antiperovskite AlCe3N by DFT-r2SCAN → σ_abs/V for a small spherical nanoparticle in water at λ = 400–700 nm 22 μm²/μm³, σ_abs/V for a small spherical nanoparticle in water at λ = 700–1350 nm 4.4 μm²/μm³
ilmenite-type TiZnO3 by DFT-HSE06 → ε_inf 4.76, index of refraction 2.18, double refraction 0.197, electronic zero-frequency reflectivity R(0) 0.138, high-frequency polarizability α_∞ 6.84 Å³ per formula unit
Zr3Te2Se (#155) by optB88-vdW → average volume per atom 23.5 A^3/atom
strontium tin sulfide (Sr3SnS4) (#139), (100) facet, Sr3SnS4-terminated, with Sr3SnS4 beneath by r2SCAN+rVV10 → isotropic part of the surface stress tensor (positive for tension) 0.7 N/m
K4Cu2SbBi (#38), zinc incorporated on the copper sublattice, substitution level 1/8 by DFT-HSE06 → computed largest E_g near the Fermi energy 0.877 eV, computed ε(lowest unoccupied) − ε(highest occupied) 0.000 eV
YVO4 (I41/amd) by DFT-PBE → ΔH_f -3.05 eV atom⁻¹
calcium silver fluoride (CaAg4F6) (#1), p-type carriers by HSE06 + SOC (remark: The holes are so heavy that they may hop rather than move in bands, which the calculation assumes) → maximum power factor divided by relaxation time at 300 K 9.7 ×10¹⁰ W/(m K² s), maximum power factor divided by relaxation time at 600 K 8.7 ×10¹⁰ W/(m K² s), maximum power factor divided by relaxation time at 900 K 7.7 ×10¹⁰ W/(m K² s)
PbFCl-type NdOCl by DFT-r2SCAN → root-mean-square displacement of Nd along one axis at 298 K 0.072 Å, root-mean-square displacement of O along one axis at 298 K 0.080 Å, root-mean-square displacement of Cl along one axis at 298 K 0.107 Å